First-principles data

CsCl-type ScRu was studied in MACE-MPA-0 (machine-learned potential), where its volume of the conventional unit cell (Z = 1) equals 33.29 Å³.

Sr4AsP in #63 was studied in r2SCAN+SOC, where its unit cell volume equals 767.9 Å³ and its number of atoms in the cell equals 24.

Mo2CrMn3 in #166 was studied in HSE12s, where its unit cell volume (hexagonal axes) equals 216.7 Å³ and its number of atoms in the cell equals 18.

Tl2BaSn2Te4 in #12 was studied in MACE-MPA-0 (machine-learned potential), where its volume of the conventional unit cell equals 687.1 Å³, its number of formula units Z equals 2 and its volume per atom equals 38.17 Å³.

HfSnO4 in #65 was studied in AM05, where its unit-cell volume equals 150.6 Å³ and its number of atoms in the cell equals 12.

Within hybrid DFT (HSE06), MoAl in #51 is found to have a cell volume V of 60.05 Å³ and a number of formula units Z of 2.

Within DFT (r2SCAN), Hf5Au3 in #123 is found to have a unit cell volume (Z = 1) of 160.5 Å³.

Sr2Ca2Al6O13 in Fmm2 was studied in SevenNet-l3i5 (machine-learned potential), where its cell volume V (92 atoms) equals 1464 Å³.

Within r2SCAN+U, Al2UO6 in P-31m is found to have a cell volume V (Z = 1) of 93.78 Å³.

Within DFT (r2SCAN), CsK2Sc(PO4)2 in #164 is found to have a unit cell volume of 206.2 Å³ and a number of formula units Z of 1.

NbTi3Si2Ge2 in Pmmm was studied in DFT (PBEsol), where its volume of the conventional unit cell equals 121.6 Å³ and its number of atoms in the cell equals 8.

Within r2SCAN+D3(BJ), As4SO3 in P1 is found to have a unit-cell volume of 149.8 Å³ and a number of atoms in the cell of 8.

Ba2SrWO6 in #12 was studied in DFT (PBEsol), where its cell volume (20 atoms) equals 310.5 Å³ and its volume per atom equals 15.52 Å³.

stishovite (silicon dioxide) was studied in DFT (PBE), where its unit cell volume (6 atoms) equals 48.28 Å³.

Within hybrid DFT (HSE06), La3Cu2Sn4 in #12 is found to have a conventional cell volume of 478.2 Å³ and a number of formula units Z of 2.

Ge in Cmcm was studied in DFT (PBEsol), where its unit cell volume equals 590.9 Å³ and its number of atoms in the cell equals 24.